Within r2SCAN, monoclinic B8BiHf4Ta2Tl (space group C2/c, no. 15) is found to have a unit cell volume (Z = 4) of 920.3 Å³.
Within LDA, tetragonal ordered SrZr0.5Ti0.5O3 (space group P4/mmm, no. 123) is found to have a unit cell volume of 126.0 Å³ and a number of atoms in the cell of 10.
Within r2SCAN, Ti6Mo2N9 (space group Imm2) is found to have a unit cell volume of 338.6 Å³ and a number of formula units Z of 2.
Within PBEsol, SnGe3C2 (space group Cm) is found to have a unit cell volume of 196.0 Å³, a number of formula units Z of 2 and a volume per atom of 16.33 Å³.
orthorhombic BaCO3·H2O (space group Ama2, no. 40) was studied in r2SCAN+rVV10, where its unit cell volume equals 392.3 Å³, its number of formula units Z equals 4 and its volume per atom equals 12.26 Å³.
Within r2SCAN, hexagonal HgMg5O6 (space group P-6m2, no. 187) is found to have a unit cell volume (12 atoms) of 148.3 Å³.
Within r2SCAN, cubic BiHoPt (space group F-43m, no. 216) is found to have a unit cell volume (Z = 4) of 296.4 Å³.
Within r2SCAN+rVV10, orthorhombic BaS4Sn3 (space group Cmcm, no. 63) is found to have a unit cell volume of 897.0 Å³ and a number of formula units Z of 4.
Within r2SCAN, monoclinic Ga2GeSc8 (space group C2/m, no. 12) is found to have a unit cell volume of 478.1 Å³ and a number of formula units Z of 2.
Within TPSS, tetragonal CdHf2 (space group I4/mmm, no. 139) is found to have a unit cell volume (6 atoms) of 128.0 Å³ and a volume per atom of 21.34 Å³.
Within r2SCAN+U, monoclinic Na2NiO4Tc (space group P2/m, no. 10) is found to have a unit cell volume of 85.84 Å³, a number of atoms in the cell of 8 and a volume per atom of 10.73 Å³.
Within PBEsol, trigonal ordered Mg0.5Cd0.25Zn0.25Se (space group P3m1, no. 156) is found to have a unit cell volume (8 atoms) of 205.4 Å³.
Within r2SCAN, orthorhombic Cu2Lu2PbSe6Sr (space group Amm2, no. 38) is found to have a unit cell volume (24 atoms) of 567.7 Å³.
orthorhombic Al2Ru3Ta (space group Cmmm, no. 65) was studied in r2SCAN+SOC, where its unit cell volume equals 169.5 Å³ and its number of formula units Z equals 2.
NiCuAuSe (space group Cmmm) was studied in r2SCAN+rVV10, where its unit cell volume equals 254.4 Å³ and its number of formula units Z equals 4.
Within r2SCAN, ThHf(CN2)N2 (space group P3m1) is found to have a unit cell volume (Z = 1) of 101.1 Å³.
Within PBE, trigonal CMo4N5Ta2 (space group P3m1, no. 156) is found to have a unit cell volume of 125.5 Å³ and a number of atoms in the cell of 12.
Within PBE, orthorhombic O6Pb2ScTa (space group Amm2, no. 38) is found to have a unit cell volume of 284.3 Å³ and a number of formula units Z of 2.
Within r2SCAN+rVV10, NaLi2AlF6 (space group R3) is found to have a unit cell volume (hexagonal axes) of 294.3 Å³, a number of formula units Z of 3 and a volume per atom of 9.810 Å³.
tetragonal AlRbSi (space group P4/nmm, no. 129) was studied in r2SCAN, where its unit cell volume equals 162.7 Å³ and its number of formula units Z equals 2.
Within r2SCAN, rhombohedral MoV4 (space group R-3m, no. 166) is found to have a unit cell volume (hexagonal axes, 15 atoms) of 206.5 Å³ and a volume per atom of 13.77 Å³.
Within HSE06, orthorhombic Ag2CdSe2SiTe2 (space group Fmm2, no. 42) is found to have a unit cell volume (Z = 4) of 919.6 Å³.
Within PET-OMat-S (machine-learned potential), monoclinic Hg5S2SeTe2 (space group C2/m, no. 12) is found to have a unit cell volume of 514.4 Å³ and a number of formula units Z of 2.
Within PBEsol, rhombohedral Al3N4Y (space group R3m, no. 160) is found to have a unit cell volume (hexagonal axes, 24 atoms) of 291.1 Å³ and a volume per atom of 12.13 Å³.